Calculated properties

[r²SCAN+rVV10] Ca2ThI6 [P3m1]: crystallographic density Dx = 5.13 g cm⁻³, E_compound − E_competing phases = 33 meV per atom, crystal binding energy relative to isolated atoms = 3.78 eV per atom